Calculated properties

PtAu (space group #221) / PBEsol / cell volume V 32.00 Å³ / number of formula units Z 1 / volume per atom 16.00 Å³
wurtzite CdO (space group #186) / PET-OMat-S (machine-learned potential) / cell volume V (4 atoms) 68.31 Å³ / volume per atom 17.08 Å³
Sr₄NbSb₃O₁₄ (space group #8) / SevenNet-l3i5 (machine-learned potential) / cell volume V 640.6 Å³ / number of atoms in the cell 44 / volume per atom 14.56 Å³
stannite-type Cu₂HgGeS₄ / GAM / cell volume V 343.0 Å³ / number of formula units Z 2
Li₈SnO₆ (space group #185) / rigid-ion Morse (force field) / cell volume V 303.0 Å³ / number of atoms in the cell 30
TiSiSe (space group #129) / r2SCAN+rVV10 / cell volume V (6 atoms) 98.64 Å³ / volume per atom 16.44 Å³
ordered SnS₁.₅Se₀.₅ (space group #8) / PBE+D3(BJ) / cell volume V 560.8 Å³ / number of atoms in the cell 24
fcc Nb / AM05 / cell volume V (4 atoms) 72.17 Å³
Sr₂InSbS₆ (space group #25) / PBEsol / cell volume V (10 atoms) 258.6 Å³
ThRu₂Ge₂ (space group #139) / r2SCAN+rVV10 / cell volume V (10 atoms) 180.6 Å³ / volume per atom 18.06 Å³
Ti₂Mo₂GeSi (space group #99) / HSE06 / cell volume V 92.91 Å³ / number of formula units Z 1
La₅DyAl₂ (space group #59) / r2SCAN / cell volume V 483.7 Å³ / number of atoms in the cell 16
CaCd₂P₂ (space group #164) / PBE+D3(BJ) / cell volume V 109.7 Å³ / number of formula units Z 1
orthorhombic YbAlO₃ / r2SCAN / cell volume V 199.2 Å³ / number of atoms in the cell 20 / volume per atom 9.960 Å³
NbCuAl (space group #38) / r2SCAN / cell volume V 349.0 Å³ / number of formula units Z 8
Nd₂CuO₄ (space group #69) / PBEsol / cell volume V (Z = 4) 348.6 Å³
Nb2FePtSn2 (space group I-42d) / PBEsol / cell volume V (Z = 4) 445.7 Å³
Sr₂Bi₂O₂Se₃ (space group #12) / HSE06 / cell volume V (18 atoms) 446.5 Å³
BaGe₃O₄ (space group #190) / MACE-MPA-0 (machine-learned potential) / cell volume V 299.4 Å³ / number of atoms in the cell 16
Cs₂UO₂(NO₃)₄ (space group #14) / r2SCAN+rVV10 / cell volume V 631.7 Å³ / number of formula units Z 2
full-Heusler MnCu₂In / PET-OMat-S (machine-learned potential) / cell volume V 236.4 Å³ / number of formula units Z 4
Al₂Te₃ (space group #146) / LDA / cell volume V (hexagonal axes) 909.7 Å³ / number of atoms in the cell 30
Ni₂AuIn₄ (space group #166) / PBEsol / cell volume V (hexagonal axes) 406.0 Å³ / number of atoms in the cell 21 / volume per atom 19.34 Å³
La₅GeBi₂ (space group #55) / r2SCAN+rVV10 / cell volume V 528.8 Å³ / number of atoms in the cell 16
CsAsSe2 (space group P21/c) / r2SCAN+rVV10 / cell volume V (32 atoms) 1070 Å³
Hf₂₆Ta₂Mo₄C₁₉N₁₃ (space group #123) / r2SCAN / cell volume V 757.8 Å³ / number of formula units Z 1
CsCl-type CsI (space group Pm-3m) / AM05 / cell volume V (Z = 1) 96.46 Å³ / volume per atom 48.23 Å³
cubic CsPbBr₃ / r2SCAN / cell volume V 210.1 Å³ / number of atoms in the cell 5
MgMnTeO₆ (space group #149) / HSE06 / cell volume V (9 atoms) 96.66 Å³
VRh (space group #65) / PBEsol / cell volume V (Z = 4) 105.2 Å³ / volume per atom 13.15 Å³
TaWB (space group Cmcm) / r2SCAN / cell volume V (12 atoms) 153.8 Å³
Zn3Al2Te6 (space group C2) / HSEsol / cell volume V (22 atoms) 641.5 Å³